Calculated properties

With PBEsol, we obtain for rhombohedral AlGaB3N5 in R3m ((0001) biaxial strain, ε = +1.5%) (remark: without LO-TO splitting) a highest optical phonon frequency at Γ of 1209 cm^-1.